Simulation summary

We ran PBEsol on trigonal SrRhO6Br [P312] and found that its unit cell volume is 120.8 Å³, its number of atoms in the cell is 9 and its volume per atom is 13.42 Å³.
We ran PBEsol on AgCu [P4/nmm] and found that its unit cell volume is 56.01 Å³, its number of atoms in the cell is 4 and its volume per atom is 14.00 Å³.
We ran HSEsol on rhombohedral PbZn15Ti16O48 [R3] and found that its volume of the unit cell (hexagonal axes, 240 atoms) is 2426 Å³.
When B5P3AsSb [R3m] is calculated with r2SCAN, the cell volume (hexagonal axes, Z = 3) is 399.5 Å³.